Computed values

[r2SCAN-L] zinc-blende CdS [F-43m], Ca substituting for Cd, 1 in 16 (remark: doubtful: it includes the strain energy of another functional's geometry): substitution energy = -2.47 eV
[HSE06 hybrid DFT] AgInTeSe [I212121], Te vacancy (remark: further charges may be stable): transition level above valence band (+2/0) = 0.30 eV, transition level below conduction band (+2/0) = 0.65 eV
[r2SCAN meta-GGA] cubic silver(I) molybdate: field gradient Vzz (Ag) = 4.60 ×10²¹ V/m², field gradient's asymmetry (Ag) = 0.00, field gradient Vzz (Mo) = 0.00 ×10²¹ V/m², field gradient Vzz (O) = 2.89 ×10²¹ V/m², field gradient's asymmetry (O) = 0.00, quadrupole coupling size (O) = 1.79 MHz
[r2SCAN meta-GGA] CeRh3B [#221], (110) face, top layer half a layer of Rh, then CeRhB: work function = 3.59 eV
[r2SCAN+U] Ba2CoSbO6 [#139], 300 K: cubic forces at classical thermal displacements percent of harmonic = 16, four phonon percent of heat carrying phonons scattering = 10, tunnelling percent of conductivity = 7
[r2SCAN meta-GGA] In3Al2As4Sb [R3m]: volume = 27.4 Å³ per atom
[r2SCAN+rVV10] Rb2AuBr2Cl2 [#2]: energy above hull = 59 meV/atom, cohesive energy = 2.93 eV/atom, density = 4.32 g/cm³, formation energy with spin-orbit coupling = -1.346 eV/atom
[r2SCAN meta-GGA] ZrTe [P-6m2]: net moment = 0.00 μB per atom
[r2SCAN + spin-orbit coupling] Nb6CoAl [Pm-3]: orbital moments (spins along a, Co) = 0.073 μB
[r2SCAN+D4] Sb2AsS2 [C2/m]: net moment = 0.00 μB per atom
[r2SCAN meta-GGA] cubic Laves phase GdCo2: density = 9.74 g/cm³, energy above competing phases = 10 meV/atom, cohesive energy = 4.55 eV/atom, states at Fermi level = 1.01 per eV per atom [measured: density = 9.6 g/cm³]
[r2SCAN meta-GGA] ZnMnS2 [R3m]: volume = 20.5 Å³ per atom
[r2SCAN+rVV10] AgInZrBr6 [P-31c]: energy above hull = 78 meV/atom, cohesive energy = 3.42 eV/atom, density = 4.48 g/cm³
[r2SCAN meta-GGA] cubic perovskite SrFeO3 [Pm-3m], Ge substituting for Fe, 25% Ge: lattice constant a = 3.829 Å, mean distance from the doped site to its 6 nearest neighbours = 1.898 Å, change in volume per atom = 0.179 %
[r2SCAN meta-GGA] Ca2Au7Sn [#115]: resistivity times mean free path along worst axis = 19.7 ×10⁻¹⁶ Ω m²
[r2SCAN meta-GGA] YSnGe2 [#123]: unscreened plasma energy of free electrons = 7.60 eV, least unscreened plasma energy over polarisations = 7.18 eV, lowest plasmon = 15.27 eV, plasmonic quality −ε1/ε2 at 633 nm = 0.79, sunlight absorbed by an opaque piece = 23 %, daylight through a 10 nm film = 17 %
[r2SCAN+D3(BJ)] Sn3PtS8 [#166]: calculated smallest direct gap = 1.427 eV
[r2SCAN meta-GGA] Y6ZnIn [#139]: states at the Fermi level per eV per atom of its element (Y 4d) = 0.52, states at the Fermi level per eV per atom of its element (Zn 3d) = 0.008, states at the Fermi level per eV per atom of its element (In 5s) = 0.031, states at the Fermi level per eV per atom of its element (In 5p) = 0.19
[r2SCAN meta-GGA] K2ThF6 [P-62m]: mean electron mass = 6.60 electron masses
[r2SCAN meta-GGA] Ca2Au3Zn4Ge [#115]: wavelength (dip in reflectance) = 700 nm, reflectance (dip in reflectance) = 67 %
[DFT-LDA] ZnGa2HfN4 [#121]: mean electronic relative permittivity = 6.439, long-wavelength refractive index (mean over directions) = 2.537, birefringence (extraordinary less ordinary index) = 0.057
[r2SCAN+rVV10] CdIn2Se2S2 [C2]: energy above hull = 32 meV/atom, cohesive energy = 3.33 eV/atom, density = 4.95 g/cm³
[r2SCAN+rVV10 with HSE06 band edges] PrErH2Cl4 [#187], vacancy on the H sublattice (VH), 1f site at (2/3, 1/3, 0.5) (remark: further charges may be stable): emission width at 300 K (hole capture at charge 0) = 0.52 eV
[r2SCAN+rVV10] Ba2TiS4 [#62], 300 K: frequency below which heat is carried (50%) = 34 cm-1, frequency below which heat is carried (90%) = 180 cm-1